DFT results

Q: What does r²SCAN+rVV10 give for CoIr₂S₅ [C2/c]?
A: The magnetic moment is 1.00 μB/formula unit.